Crystal; Symmetry; System; Method; Remark; Thermoelectric power (TEP) at 600 K with doping of 1e+18 per cubic centimetre [μV K⁻¹]; Thermoelectric power (TEP) at 600 K with doping of 1e+19 per cubic centimetre [μV K⁻¹]; Thermoelectric power (TEP) at 600 K with doping of 1e+20 per cubic centimetre [μV K⁻¹]; Thermoelectric power (TEP) at 600 K with doping of 1e+21 per cubic centimetre [μV K⁻¹]
Ba2PdTiO6; Fm-3m; holes; HSE06+SOC; -; 874; 675; 478; 285
dihydroxyaluminum sodium carbonate; Imma; holes; r2SCAN+SOC; The holes are so heavy that they may hop rather than move in bands, which the calculation assumes; 813; 615; 416; 216